{"compound": "triclinic Mn₃F₈·12H₂O", "space_group": "P-1", "method": "r²SCAN+U+rVV10", "shear modulus [GPa]": 10.8, "modulus of elasticity in tension [GPa]": 28.9, "Poisson's coefficient ν": 0.34, "density [g/cm³]": 2.16, "bulk modulus (K) [GPa]": 27.3, "universal elastic anisotropy index": 1.1}
{"compound": "Co2(AsO4)Cl", "space_group": "P21/m", "method": "r²SCAN+U", "shear modulus [GPa]": 34.5, "modulus of elasticity in tension [GPa]": 91.3, "Poisson's coefficient ν": 0.32, "density [g/cm³]": 4.30, "bulk modulus (K) [GPa]": 82.5, "universal elastic anisotropy index": 0.61}
{"compound": "monoclinic Rh₂Ga₉", "space_group": "P2₁/c", "method": "r²SCAN", "shear modulus [GPa]": 55.7, "modulus of elasticity in tension [GPa]": 141, "Poisson's coefficient ν": 0.26, "density [g/cm³]": 7.71, "bulk modulus (K) [GPa]": 96.7, "universal elastic anisotropy index": 0.54}
{"compound": "cubic ScAg₂Zn", "space_group": "Fm-3m", "method": "r²SCAN", "shear modulus [GPa]": 22.6, "modulus of elasticity in tension [GPa]": 63.0, "Poisson's coefficient ν": 0.39, "density [g/cm³]": 7.78, "bulk modulus (K) [GPa]": 98.2, "universal elastic anisotropy index": 3.6}
{"compound": "Nb5Al2C3", "space_group": "R-3m", "method": "r²SCAN", "shear modulus [GPa]": 135, "modulus of elasticity in tension [GPa]": 330, "Poisson's coefficient ν": 0.23, "density [g/cm³]": 6.63, "bulk modulus (K) [GPa]": 201, "universal elastic anisotropy index": 0.10}
{"compound": "Co5MnO12", "space_group": "C2/m", "method": "r²SCAN+U+rVV10", "shear modulus [GPa]": 45.9, "modulus of elasticity in tension [GPa]": 116, "Poisson's coefficient ν": 0.26, "density [g/cm³]": 5.02, "bulk modulus (K) [GPa]": 45.5, "universal elastic anisotropy index": 11}
{"compound": "orthorhombic Ti₂ZnGa₃", "space_group": "Cmmm", "method": "r²SCAN", "shear modulus [GPa]": 79, "modulus of elasticity in tension [GPa]": 195}
{"compound": "orthorhombic ZnSnO₃", "space_group": "Pnma", "method": "r²SCAN", "shear modulus [GPa]": 89.2, "modulus of elasticity in tension [GPa]": 232, "Poisson's coefficient ν": 0.30, "density [g/cm³]": 7.01, "bulk modulus (K) [GPa]": 193, "universal elastic anisotropy index": 0.08}
{"compound": "trigonal Fe₂Si", "space_group": "P-3m1", "method": "r²SCAN", "shear modulus [GPa]": 149, "modulus of elasticity in tension [GPa]": 371}
{"compound": "tetragonal Ag₂ZnSiTe₄", "space_group": "I-4", "method": "r²SCAN", "shear modulus [GPa]": 17, "modulus of elasticity in tension [GPa]": 46}
{"compound": "monoclinic K₂Cu₂(SeO₃)₃", "space_group": "P2₁/c", "method": "r²SCAN+U", "shear modulus [GPa]": 28, "modulus of elasticity in tension [GPa]": 73}
{"compound": "rhombohedral Gd₃InO₆", "space_group": "R-3", "method": "r²SCAN", "shear modulus [GPa]": 55.2, "modulus of elasticity in tension [GPa]": 147, "Poisson's coefficient ν": 0.33, "density [g/cm³]": 7.53, "bulk modulus (K) [GPa]": 146, "universal elastic anisotropy index": 0.30}